First-principles data

r²SCAN run on GaFe7 (I4/mmm) finished: modulus of rigidity = 61 GPa
r²SCAN run on magnesium selenate (Cmcm) finished: one-dimensional rms displacement of Mg atoms at 0 K = 0.053 angstrom, one-dimensional rms displacement of Se atoms at 0 K = 0.035 angstrom, one-dimensional rms displacement of O atoms at 0 K = 0.058 angstrom
r²SCAN run on BeCdSe2 (Pna2_1) finished: mean Bader charge on cadmium atoms = 0.82 e, mean Bader charge on beryllium atoms = 1.64 e, mean Bader charge on selenium atoms = -1.23 e
rigid-ion Morse (force field) run on SnTiSr2O6 (I4/m) (remark: doubtful) finished: atomic volume = 12.7 Å3/atom
r2SCAN+rVV10 run on Ti5Si3 (10-10) on InGaAs2 (100) [zincblende (110)] (remark: this method failed a lab check: work of separation) finished: work of separation = 2.61 J/m²
r²SCAN run on IrBaB (Cmce) finished: formation energy per atom = -0.53 eV per atom
r²SCAN run on CrZn2MgN4 (Pmn2_1) finished: modulus of rigidity = 65.3 GPa, modulus of elasticity in tension = 172 GPa, Poisson's ratio = 0.32, density ρ = 4.74 g cm⁻³, modulus of hydrostatic compression = 157 GPa, AU = 0.07
r2SCAN+rVV10 run on C2H8Cl3MnN (P21/c) finished: formation energy per atom = -0.65 eV per atom